Computed values

- AgAu14Ge [Amm2]: r²SCAN DOS at the Fermi level 0.36 per eV per atom